Formula, Space group, Functional, Result
BiAlO3, Cm, r²SCANh+SOC, unit cell volume (Z = 2) 118.7 Å³
Ir₂CoCr, "Pmmn, orthorhombic", r²SCAN, volume of the unit cell (8 atoms) 104.1 Å³; volume per atom 13.01 Å³
AlZnTi₂, "I4/mmm, tetragonal", LAK, conventional cell volume 129.3 Å³; number of atoms in the cell 8
In₄Cu₂Ag, "R3̄m, rhombohedral", r²SCAN+SOC, conventional cell volume (hexagonal axes) 434.7 Å³; number of atoms in the cell 21
Bi2InGaO6, P-6m2, PET-OMat-S (machine-learned potential), cell volume V 148.5 Å³; number of formula units Z 1
GaIn₄As₅, "Imm2, orthorhombic", LDA, cell volume V (20 atoms) 529.9 Å³; volume per atom 26.50 Å³
Ge₂Si, "I4/mmm, tetragonal", GGA-PBE, cell volume 112.0 Å³; number of atoms in the cell 6
zinc-blende SiGe, F-43m, GFN1-xTB (tight binding), unit-cell volume (8 atoms) 185.1 Å³
YAsS, C2/m, r²SCAN, volume of the conventional unit cell 249.8 Å³; number of formula units Z 4
Ca₂SrTe₃, "C2/c, monoclinic", HSE, unit cell volume (24 atoms) 820.5 Å³
B2 cobalt aluminide, "Pm3̄m, cubic", AM05, unit cell volume (2 atoms) 22.55 Å³
1T-hafnium disulfide, -, rev-vdW-DF2, volume of the conventional unit cell 65.86 Å³; number of formula units Z 1
K2Ca2CuO2(CO3)2, Cmce, r²SCAN, volume of the conventional unit cell (60 atoms) 744.6 Å³
PtOS, "P4/nmm, tetragonal", optB88-vdW, volume of the conventional unit cell (Z = 2) 78.49 Å³; volume per atom 13.08 Å³
L12 Pt₃Tm, -, revTPSS, unit-cell volume 65.52 Å³; number of atoms in the cell 4
Ir₂Au₂PtHg₃Te₆, "Cmcm, orthorhombic", r²SCAN, conventional cell volume 1420 Å³; number of formula units Z 4
TaP, I41md, OFR2, unit cell volume (Z = 4) 125.0 Å³
Ru₃Mo, "P6̄m2, hexagonal", LDA, unit-cell volume 54.31 Å³; number of atoms in the cell 4
Zn3STe2, Cmc21, GGA-PBEsol, unit cell volume 591.9 Å³; number of formula units Z 4; volume per atom 24.66 Å³
SrS₂ (strontium disulfide), "Immm, orthorhombic", HSE, volume of the unit cell 160.3 Å³; number of atoms in the cell 6
SnAu₂Mg, "Cmcm, orthorhombic", r²SCAN, volume of the conventional unit cell 315.8 Å³; number of atoms in the cell 16; volume per atom 19.74 Å³
Mn₂Te₃, "R3̄c, rhombohedral", MACE-MPA-0 (machine-learned potential), unit cell volume (hexagonal axes) 773.0 Å³; number of atoms in the cell 30
Hg₂Rb₃CsF₄, "P4mm, tetragonal", r²SCAN, unit cell volume 259.3 Å³; number of atoms in the cell 10
MnMo₃, "Pm3̄n, cubic", r²SCAN, cell volume (8 atoms) 120.0 Å³
Ga₂CdHf, "C2/m, monoclinic", N12, unit cell volume (Z = 2) 140.9 Å³
CoKO₂, "P4/nmm, tetragonal", r²SCAN+U+rVV10, conventional cell volume (Z = 2) 112.4 Å³
Li2In2TeSe3, C2, MACE-MPA-0 (machine-learned potential), unit-cell volume 455.6 Å³; number of formula units Z 2
Al₂In₆As₅PSb₂, "Imm2, orthorhombic", PET-MAD-S 1.6 (machine-learned potential), cell volume V 903.2 Å³; number of formula units Z 2
In₂PAs, "Pm, monoclinic", GFN1-xTB (tight binding), unit cell volume 109.0 Å³; number of formula units Z 1
SrBa₅SO₅, "Cm, monoclinic", SevenNet-0 (machine-learned potential), unit-cell volume 556.9 Å³; number of formula units Z 2
Al₂Se₂Te, "Immm, orthorhombic", HISS, unit-cell volume 235.2 Å³; number of atoms in the cell 10
NbSiAs, "P4/nmm, tetragonal", PET-MAD-S 1.6 (machine-learned potential), cell volume 97.49 Å³; number of formula units Z 2